[r²SCAN] Rb4CuSi2O7 (space group P-1): site magnetic moment (max.) = 0.62 μ_B, net magnetization = 0.00 T, energy advantage of parallel spin alignment over the best alternative arrangement = -1 meV per magnetic atom
[SevenNet-0 (machine-learned potential)] L12 NiPt3 (space group Pm-3m): lowest ω_opt(Γ) (< 0 if imaginary) = 81.78 cm⁻¹
[r²SCAN] SrMg9Zn3 (space group C2/m): electron count per formula unit in the interstitial region = 0.53
[r2SCAN+U] K2MgCrF6 (space group I4/mmm): energy above the convex hull = 34 meV per atom, density ρ = 3.27 g/cc
[r2SCAN+rVV10 with HSE06 band edges] Bi2WO4(TeO3)2 (space group C2/c), interstitial hydrogen atom, in the growth limit that most favours this defect (remark: further charges may be stable): midgap formation energy = 0.46 eV
[r²SCAN] CaPtGeSi (space group Cmcm): density of states at the Fermi energy including spin-orbit interaction = 0.36 per eV per atom
[r²SCAN] Co2TiIn (space group Fm-3m): imaginary part of the interband dielectric function at 0.5 eV = 16, imaginary part of the interband dielectric function at 0.75 eV = 19, imaginary part of the interband dielectric function at 1 eV = 19, imaginary part of the interband dielectric function at 1.25 eV = 15, imaginary part of the interband dielectric function at 1.5 eV = 16, imaginary part of the interband dielectric function at 2 eV = 24
[r2SCAN+U] CaMnO3 (calcium manganite) (space group Pnma), evaluated at temperature T = 600 K: a-axis κph within one 100 nm crystallite = 3.9 W m-1 K-1, intragranular κ_lat along the b axis (grain size 100 nm) = 3.9 W m-1 K-1, single-grain lattice thermal conductivity κl (c axis, 100 nm grain) = 3.7 W m-1 K-1
[r2SCAN+U+rVV10] LiTlMn2Br6 (space group C2/c): atomic volume = 31.6 A^3/atom
[r²SCAN] La3Mg2Zn9 (space group Immm): principal EFG component Vzz at the Mg site = -0.32 ×10²¹ V/m², Mg quadrupolar asymmetry parameter ηQ = 0.45, modulus of the magnesium nuclear quadrupole coupling e²Qq/h = 1.52 MHz, highest Mg NQR frequency = 0.439 MHz
[PET-OMat-S (machine-learned potential)] TiNb2Ru4Al (space group R-3m): G_Hill = 90.80 GPa, VRH-averaged elastic modulus E = 238.5 GPa, elastic stiffness coefficient c11 = 334.6 GPa, elastic stiffness coefficient c12 = 151.5 GPa, elastic stiffness coefficient c13 = 152.0 GPa, elastic stiffness coefficient c33 = 335.6 GPa
[r2SCAN+U] CoPdP2O7 (space group C2): slope of Eg versus pressure = -48.9 meV/GPa, theoretical band gap volume deformation potential = 3.45 eV, theoretical dE_g^dir/d ln V = 3.45 eV, logarithmic derivative of the magnetic moment with respect to volume = -0.06, bulk modulus B = 70.6 GPa
[r2SCAN with HSE06 band edges] Ti2RhIrAs2 (space group Pm), substitutional germanium on the arsenic site, 1b site (0.62, 0.5, 0.38), under growth conditions most favorable to the defect: defect formation energy at the valence band maximum (q = 0) = 0.33 eV, defect formation energy at the valence band maximum (q = -1) = 0.35 eV
[GGA-PBEsol] CdS (cadmium sulfide) (space group R3m), under biaxial strain of +2.25% in the (0001) plane, other dimensions fixed: lowest ω_opt(Γ) (< 0 if imaginary) = 31.57 cm⁻¹
[r2SCAN+rVV10] NaHgAsS4(110) slab (space group I-4) (remark: perhaps lowered by a distortion): specific surface energy = 0.44 J/m²
[r2SCAN+rVV10] SnGe2Se3 (space group P21/m): mh* along b = 0.15 m0, hole mass 4° off the ab-plane normal = 0.17 m0, hole effective mass mh* at 4° from [100] = 0.90 m0
[r2SCAN+rVV10] Na2ZnSn2S6 (space group Fdd2): elastic constant C44 = 7.7 GPa, elastic constant C55 = 14.8 GPa, elastic constant C66 = 14.3 GPa
[r2SCAN+rVV10] LaBiS3 (space group P21/m): vibrational free energy at 50 K = 29 meV per atom, vibrational free energy at 100 K = 24 meV per atom, vibrational free energy at 200 K = 3 meV per atom, vibrational free energy at 298 K = -29 meV per atom, vibrational free energy at 600 K = -170 meV per atom, vibrational free energy at 1000 K = -417 meV per atom
[r²SCAN] Ag2Zn (space group I4/mmm): average interband ε₂ between 800 and 2500 nm = 12
[r2SCAN+rVV10] Rb2AsI5 (space group I4mm): band center ε_5p − E_VBM of occupied I states = -1.33 eV
[GGA-PBEsol] Cd5S3Te2 (space group I-4m2), -2.25% uniaxial strain along [001], other dimensions held: E_strained − E_unstrained = 2.690 meV per atom, uniaxial stress (tension positive) = -1.370 GPa
[r2SCAN+rVV10 shifted to the HSE06 gap] C14H6N4O7 (space group P21): refractive index in the long-wavelength limit = 1.91, ion-clamped dielectric constant = 3.65, refractive index at 589 nm = 2.04, long-wavelength Δn = 0.375, birefringence at 589 nm = 0.468, direct optical absorption onset E_onset at 1 μm⁻¹ = 2.51 eV
[r²SCAN] La2YCo2B2N3 (space group I4/mmm): electron occupation of the 5d subshell per lanthanum atom = 1.7, DOS-weighted average of E − EF over occupied La 5d states = -3.16 eV, electron occupation of the 4f subshell per lanthanum atom = 0.2, DOS-weighted average of E − EF over occupied La 4f states = -2.29 eV, electron occupation of the 4d subshell per yttrium atom = 1.4, DOS-weighted average of E − EF over occupied Y 4d states = -2.79 eV
[r²SCAN] LaFe4Al8 (space group I4/mmm): heat of formation = -0.34 eV/atom
[PET-OMat-S (machine-learned potential)] LaRhP (space group I41md): atomic volume = 20.7 A^3/atom
[HSE] KLaW2O8 (potassium lanthanum tungstate) (space group C2/m): atomic volume = 14.4 A^3/atom
[r²SCAN] CaLu2O4(001) slab (space group Pnma): surface EA (semi-local DFT) = 1.74 eV, surface IE (semilocal DFT) = 5.77 eV
[r2SCAN shifted to the HSE06 gap] Rb2Pt3US6 (space group Fmmm): theoretical absorption onset relative to the band gap = 0.06 eV, direct optical absorption onset E_onset at 10 μm⁻¹ = 3.36 eV, coefficient of direct absorption for 589 nm light = 0.00 per μm, theoretical maximum power conversion efficiency of a 0.5 μm thick solar cell from direct absorption = 14.7 %
[r²SCAN] Ca2Cu2Au (space group C2/m): unscreened Drude ħω_p = 3.97 eV, minimum principal-axis bare plasma energy ħω_p,min = 3.50 eV, lowest plasmon energy = 8.46 eV, LSPR quality factor −ε′/ε″ (λ = 633 nm) = 0.57, solar-weighted absorptance of an optically thick sample = 35 %, T_vis of a 10 nm film = 35 %
[r2SCAN+U] K2UMoO6 (space group I4/mmm): energy offset ΔE to the next same-spin valence band = 0.00 eV
[r2SCAN+U] CrVO4-type TiPO4 (space group Cmcm): average on-site IFC (Ti) = 280 N/m, average on-site IFC (P) = 994 N/m, average on-site IFC (O) = 350 N/m
[r2SCAN+U] Ba2Sr2Fe4O11 (space group Cmmm), evaluated at temperature T = 300 K: 50% thermal conductivity accumulation frequency at 100 nm grain size = 85 cm⁻¹, 90% thermal conductivity accumulation frequency at 100 nm grain size = 339 cm⁻¹